Computed values

MgPt9Sn2 (P4/mmm) was studied in r2SCAN, where its bare Drude plasma energy equals 3.09 eV, its minimum unscreened plasma energy over polarizations equals 2.37 eV, its lowest volume plasmon energy Ep equals 22.80 eV, its solar absorptance αs (opaque) equals 40 %, its T_vis of a 10 nm film equals 11 % and its spectral extent of optical hyperbolicity equals 0.00 eV.